First-principles data

Calculations on Rb2LiAsO4 in Cmc2_1, No. 36 with r2SCAN (remark: signs depend on the cell's orientation) yield an electrons' part of the Pockels coefficient (r51) of -0.66 pm/V, an electrons' part of the Pockels coefficient (r13) of -0.67 pm/V, an electrons' part of the Pockels coefficient (r33) of 0.53 pm/V, an electrons' part of the Pockels coefficient (r42) of 0.21 pm/V and an electrons' part of the Pockels coefficient (r23) of 0.21 pm/V.

Calculations on Cu3Ti-type Cu3Sn with r2SCAN yield a unscreened plasma energy of free electrons of 7.49 eV, a least unscreened plasma energy over polarisations of 7.29 eV, a lowest plasmon of 14.43 eV, a sunlight absorbed by an opaque piece of 30 %, a daylight through a 10 nm film of 21 % and a width of hyperbolic range of 0.00 eV.

Calculations on the U-Rh-Tl compound U2RhTl8 in P4/mmm, No. 123 with PBEsol yield a volume of 26 Å³ per atom.

Calculations on the La-Ru-Pd compound La2RuPd in Amm2, No. 38 with r2SCAN yield an interband ε2 (3 eV) of 14 and an interband ε2 (5 eV) of 8.0.

Calculations on Cr3Sn in Pm-3n with PBEsol (remark: without LO-TO splitting) yield a highest zone-center phonon frequency of 300 cm⁻¹.

Calculations on CaNi4Ge6 (calcium nickel germanide) in I-42m, No. 121 with r2SCAN yield a states at the Fermi level of 0.43 per eV per atom.

With r2SCAN, we obtain for Cu2ZrSi (copper zirconium silicide) in Cmcm, No. 63 an interband ε2 (0.5 eV) of 20, an interband ε2 (0.75 eV) of 30, an interband ε2 (1 eV) of 31, an interband ε2 (1.25 eV) of 25, an interband ε2 (1.5 eV) of 27 and an interband ε2 (2 eV) of 22.

Calculations on FeInF6 (iron indium fluoride) in R-3, No. 148 with PBEsol (remark: not the ground state; doubtful: two programs disagree under PBEsol) yield a volume of 14 Å³ per atom.

With r2SCAN+U, we obtain for Sr3LaMn2W2O12 in P1, No. 1 a rms displacement at 298 K (Mn, a) of 0.077 Å, a rms displacement at 298 K (Mn, b) of 0.075 Å, a rms displacement at 298 K (Mn, c) of 0.074 Å, a rms displacement at 298 K (W, a) of 0.060 Å, a rms displacement at 298 K (W, b) of 0.061 Å and a rms displacement at 298 K (W, c) of 0.060 Å.

Calculations on vacancy-mediated Ge diffusion on the Ga sublattice in Ga2O3 (gallium oxide) (β-phase, -2 charge state) with RPA+ on HSE06's orbitals (remark: this method missed its lab check) yield a migration barrier (along [0 1 0]) of 2.92 eV.

With HSE06, we obtain for YLaAl2Si2 (yttrium lanthanum aluminum silicide) in P-3m1, No. 164 (remark: without LO-TO splitting) a highest zone-center phonon frequency of 450 cm⁻¹.

With r2SCAN, we obtain for In2IrO6 in P42/mnm a net magnetic moment of 0.0 μB per atom.

With PBEsol, we obtain for W_Cr in Ba3Cr2O8 (barium chromium oxide) in R-3m, No. 166 (1/4 substitution) a lattice constant a of 5.763 Å, a lattice constant c of 21.24 Å, a mean distance from the doped site to its 4 nearest neighbours of 1.779 Å and a change in volume per atom of 2.926 %.

Calculations on Sr2Fe3Sb(PO4)6 in R3, No. 146 with r2SCAN+U yield an energy above hull of 0.0 meV/atom, a density of 3.75 g/cm³ and a formation energy with spin-orbit coupling of -2.453 eV/atom.

Calculations on C3H4Cl2N4O4 in Cc, No. 9 with r2SCAN+rVV10 yield a hole mass (at 20° from a) of 15 m_e and a hole mass (at 8° from [101]) of 31 m_e.

With r2SCAN+rVV10, we obtain for (NH4)2TiP4O13 in P-1 a gap slope with pressure of 39.5 meV/GPa, a theoretical gap slope with log volume of -1.08 eV, a theoretical least direct gap slope with log volume of -1.06 eV and a hydrostatic bulk modulus of 27.4 GPa.

With r2SCAN+rVV10, we obtain for TlPaS3 (thallium protactinium sulfide) in R-3, No. 148 an energy above hull of 0.0 meV/atom, a cohesive energy of 5.08 eV/atom, a density of 5.97 g/cm³ and a formation energy with spin-orbit coupling of -1.369 eV/atom.

Calculations on the Pd-Rh compound Pd3Rh in Pm-3m, No. 221 (at the lattice parameters of Pd3Ag) with vdW-DF2 yield a lowest optical phonon at the zone centre (negative if imaginary) of 107.8 cm⁻¹.

With r2SCAN, we obtain for the Hf-Au-Al compound HfAuAl in P-62m, No. 189 a field gradient Vzz (Hf) of 16.1 ×10²¹ V/m², a field gradient's asymmetry (Hf) of 0.99, a quadrupole coupling size (Hf) of 1315 MHz, a highest NQR line (Hf) of 252 MHz, a field gradient Vzz (Al) of -0.82 ×10²¹ V/m² and a field gradient's asymmetry (Al) of 0.23.

With r2SCAN+rVV10, we obtain for the (010) surface plane of ScInS3 (scandium indium sulfide) in Cmc2_1, No. 36 a surface semilocal electron affinity of 4.46 eV and a surface semilocal ionisation energy of 6.38 eV.

With MACE-MPA-0 (machine-learned potential), we obtain for the Os-Al compound Os3Al in Fm-3m, No. 225 a lowest optical phonon at the zone centre (negative if imaginary) of 74.93 cm⁻¹.

Calculations on the BaCu2O2(001)/CoCr2O4(100) interface with r2SCAN+rVV10 with HSE06 band edges yield a valence offset (film less substrate) of 0.530 eV and a conduction offset (film less substrate) of -0.739 eV.

Calculations on Va_P in InAl2P3 (indium aluminum phosphide) in Cc, No. 9 (site at 0.14 0.09 0.39, multiplicity 4, Wyckoff letter a) with r2SCAN with HSE06 band edges yield an emission width at 300 K (hole capture at charge 0) of 0.35 eV.

With r2SCAN, we obtain for NiRh3B3 (nickel rhodium boride) in R-3, No. 148 a colour CIELAB (L*) of 75, a colour CIELAB (a*) of 0.00, a colour CIELAB (b*) of 3 and a colour CIELAB (C*) of 3.